DFT results

Task: estimate the r2SCAN result for Rb3CdO5N [C2/c].
Answer: unit cell volume (40 atoms) 778.4 Å³ and volume per atom 19.46 Å³